HSE06 hybrid DFT run on tetragonal CaScSb₂ (space group I4/mmm) finished: density of states within about 0.2 eV of the Fermi energy = 0.581 states/eV per atom
r²SCAN+rVV10 run on Hf3FeIr2 (space group P4/mmm) (remark: doubtful) finished: density of states within about 0.2 eV of the Fermi energy = 0.533 states/eV per atom
r2SCAN meta-GGA run on rhombohedral Ru₂AgCu₄ (space group R3m), biaxially strained by +0.75% in the (0001) plane finished: density of states within about 0.2 eV of the Fermi energy = 0.810 states/eV per atom, strain energy per atom = 1.691 meV per atom, mean in-plane stress σ_∥ (positive = tensile) = 2.871 GPa
DFT (PBEsol) run on trigonal Nb₃Co₂Cu (space group P3̄m1) finished: density of states within about 0.2 eV of the Fermi energy = 0.835 states/eV per atom
r2SCAN meta-GGA run on tetragonal V₇Ru (space group I4/mmm), uniaxial strain ε = -4.5% along [001] finished: density of states within about 0.2 eV of the Fermi energy = 0.951 states/eV per atom, strain energy per atom = 20.07 meV per atom, uniaxial stress (tension positive) = -11.16 GPa
r2SCAN meta-GGA run on rhombohedral W₃VC₂N₂ (space group R3̄m), using the Ti₃VC₂N₂ cell parameters finished: density of states within about 0.2 eV of the Fermi energy = 0.564 states/eV per atom
r2SCAN meta-GGA run on hexagonal TiZnGa (space group P6₃/mmc), (112̄0) slab, 6.3 Å thick finished: density of states within about 0.2 eV of the Fermi energy = 0.834 states/eV per atom
BEEF-vdW run on monoclinic Y₃Se₂S₂ (space group C2/m), (001) slab, 20.4 Å thick finished: density of states within about 0.2 eV of the Fermi energy = 0.289 states/eV per atom
r²SCAN+SOC run on Cu2HgSnSTe3 (space group Cm), at 1.5 GPa finished: density of states within about 0.2 eV of the Fermi energy = 0.042 states/eV per atom
DFT (PBEsol) run on fcc Ir (space group Fm3̄m), biaxially strained by -1.5% in the (110) plane finished: density of states within about 0.2 eV of the Fermi energy = 0.870 states/eV per atom, ⟨v_F⟩ = 8.155 10⁵ m/s, strain energy per atom = 17.34 meV per atom, mean in-plane stress σ_∥ (positive = tensile) = -13.53 GPa
r2SCAN meta-GGA run on tetragonal Sr₂HfNbS₆ (space group P4/mmm) finished: density of states within about 0.2 eV of the Fermi energy = 0.220 states/eV per atom
DFT (PBEsol) run on orthorhombic MoFeIr₂ (space group Pmmm), using the CrFeIr₂ cell parameters finished: density of states within about 0.2 eV of the Fermi energy = 0.757 states/eV per atom, ⟨v_F⟩ = 4.239 10⁵ m/s, degree of spin polarisation around E_F = 11.61 %, Voigt–Reuss–Hill shear modulus = 211.8 GPa, polycrystalline Young's modulus (Hill) = 544.2 GPa, maximum local spin moment = 2.004 μ_B